Computed values

orthorhombic AlNaK2O3 in #67
functional: r²SCAN
average K vibrational frequency ωav: 146 1/cm
average Na vibrational frequency ωav: 214 1/cm
average Al vibrational frequency ωav: 475 1/cm
average O vibrational frequency ωav: 393 1/cm

monoclinic ordered WTe1.5Se0.5 in #6
functional: r2SCAN+rVV10
first-neighbor distance r(W–Se): 2.52 Å
first-neighbor distance r(W–Te): 2.69 Å

rhombohedral HfBiTe in #166
functional: r2SCAN+rVV10
Bi 6s contribution to N(EF) in states per eV per Bi atom: 0.023
Bi 6p contribution to N(EF) in states per eV per Bi atom: 0.40
Hf 5d contribution to N(EF) in states per eV per Hf atom: 0.72
Te 5s contribution to N(EF) in states per eV per Te atom: 0.011
Te 5p contribution to N(EF) in states per eV per Te atom: 0.12

C2F4 in P21/c, at 3 GPa
functional: rVV10
remark: without LO-TO splitting
highest Γ-point phonon frequency: 1850 1/cm

trigonal NbTi3C2P2 in #156
functional: r²SCAN
absorptive part ε2 of the interband dielectric function averaged from 800 to 2500 nm: 30

monoclinic Sn2Au6Sb in #12
functional: r²SCAN
plasma frequency ωp: 6.14 eV
√⟨v_F²⟩: 9.60 ×10⁵ m/s
figure of merit ρ0λ: 13.2 ×10⁻¹⁶ Ω m²
smallest intraband plasma frequency: 5.09 eV
maximum Drude plasma frequency: 6.71 eV
ρλ along the most favorable axis: 11.3 ×10⁻¹⁶ Ω m²

cubic AlIrFeNb in #216
functional: r2SCAN with spin–orbit coupling
magnetocrystalline anisotropy constant: -2.96 MJ/m³
magnetocrystalline anisotropy energy: -1.1 meV per magnetic atom

orthorhombic Sn7La3 in #65
functional: r²SCAN
interband contribution to ε2 at 0.5 eV: 101
interband contribution to ε2 at 0.75 eV: 69
interband contribution to ε2 at 1 eV: 46
interband contribution to ε2 at 1.25 eV: 32
interband contribution to ε2 at 1.5 eV: 23
interband contribution to ε2 at 2 eV: 21

orthorhombic VO in #59, at 300 kelvin
functional: r2SCAN+U
median mean free path of heat-carrying phonons: 75 nm
median vg of heat-carrying phonons: 3.6 km s⁻¹
median τph (heat carriers): 16 ps

rhombohedral Al2Sc3Y3N8 in #160
functional: HSE06
volume per atom: 11.7 A^3/atom

(101) L10-ordered GaMn surface, outermost layer GaMn, subsurface GaMn
functional: r²SCAN
perpendicular relaxation of the outermost gallium atoms away from the slab's central plane: 0.19 Å
perpendicular relaxation of the outermost manganese atoms away from the slab's central plane: 0.04 Å

Au2MgZnAs2 in P-4m2
functional: HSE12s
computed band gap: 0.00 eV

HfMn2 in P63/mmc
functional: r²SCAN
high-frequency edge of the phonon DOS: 328 1/cm
average phonon frequency: 176 1/cm
Debye temperature ΘD based on the mean phonon frequency ⟨ω⟩: 337 K
largest gap in the phonon spectrum: 0 1/cm
zero-point energy correction: 32.6 meV atom⁻¹
cv at 298 K: 0.243 J/g·K

orthorhombic In4Fe3MnO12 in #59
functional: r2SCAN+U
volumetric mass density: 6.16 g/cm³
decomposition energy ΔEd (compound minus competing phases): 4 meV atom⁻¹

hexagonal Sn5Ti6 in #194
functional: r²SCAN
ΔEf: -0.40 eV per atom

tetragonal ZrTi4N4 in #87, -4.5% (001) biaxial strain, out-of-plane dimension fixed
functional: r²SCAN
lowest zone-center optical phonon frequency (negative if imaginary): 207.9 1/cm